Calculated properties

Formula	Symmetry	Functional	Result
V2O2(CN2)	P-3m1	r2SCAN	N 2p orbital occupancy per atom 4.0; N 2p-band center vs. VBM (occupied states) -5.57 eV
Y4BSe2S	I-4m2	r2SCAN	Y 4d orbital occupancy per atom 2.0; B 2p orbital occupancy per atom 2.6; centre of gravity of the occupied B 2p states with respect to the Fermi energy -1.18 eV; Se 4p orbital occupancy per atom 4.6; centre of gravity of the occupied Se 4p states with respect to the Fermi energy -4.76 eV; S 3p orbital occupancy per atom 4.7
C12H28Br12Cu6N4Pb	R-3	r2SCAN+rVV10	Br 4p orbital occupancy per atom 5.6; Br 4p-band center vs. VBM (occupied states) -3.25 eV
Sc6PdAl5	Cmmm	r2SCAN	Sc 3d orbital occupancy per atom 1.9; centre of gravity of the occupied Sc 3d states with respect to the Fermi energy -1.97 eV; Pd 4d orbital occupancy per atom 9.2; centre of gravity of the occupied Pd 4d states with respect to the Fermi energy -3.54 eV; Al 3p orbital occupancy per atom 2.5; centre of gravity of the occupied Al 3p states with respect to the Fermi energy -2.65 eV
V3Rh3Pt2	Immm	r2SCAN	V 3d orbital occupancy per atom 3.8; centre of gravity of the occupied V 3d states with respect to the Fermi energy -2.08 eV; Rh 4d orbital occupancy per atom 8.2; centre of gravity of the occupied Rh 4d states with respect to the Fermi energy -3.11 eV; Pt 5d orbital occupancy per atom 8.9; centre of gravity of the occupied Pt 5d states with respect to the Fermi energy -4.13 eV
KCdVCl6	Cc	r2SCAN+U+rVV10	Cl 3p orbital occupancy per atom 5.6; Cl 3p-band center vs. VBM (occupied states) -2.18 eV
CH3EuO7S	P43	r2SCAN+rVV10	Eu 5d orbital occupancy per atom 1.1; Eu 5d-band center vs. VBM (occupied states) -4.05 eV; Eu 4f orbital occupancy per atom 6.2; Eu 4f-band center vs. VBM (occupied states) -0.94 eV; H 1s orbital occupancy per atom 0.5; H 1s-band center vs. VBM (occupied states) -6.18 eV
BaLaAg2	Pmn21	r2SCAN	Ag 4d orbital occupancy per atom 9.8; centre of gravity of the occupied Ag 4d states with respect to the Fermi energy -5.11 eV
Ni2Ru2Rh	C2/m	r2SCAN	Ni 3d orbital occupancy per atom 8.8; centre of gravity of the occupied Ni 3d states with respect to the Fermi energy -2.06 eV; Ru 4d orbital occupancy per atom 7.2; centre of gravity of the occupied Ru 4d states with respect to the Fermi energy -3.26 eV; Rh 4d orbital occupancy per atom 8.2; centre of gravity of the occupied Rh 4d states with respect to the Fermi energy -3.51 eV
Ba4ZrAs4	P42/nmc	r2SCAN+rVV10	Ba 5p orbital occupancy per atom 6.0; Ba 5p-band center vs. VBM (occupied states) -13.23 eV; Zr 4d orbital occupancy per atom 3.0; As 4s orbital occupancy per atom 1.7; As 4s-band center vs. VBM (occupied states) -9.26 eV; As 4p orbital occupancy per atom 4.6
Sc2Cu2Ga	P4/mbm	r2SCAN	Ga 4p orbital occupancy per atom 2.8; centre of gravity of the occupied Ga 4p states with respect to the Fermi energy -2.41 eV
Ag2SnF7	C2/c	r2SCAN	F 2p orbital occupancy per atom 5.6; F 2p-band center vs. VBM (occupied states) -3.62 eV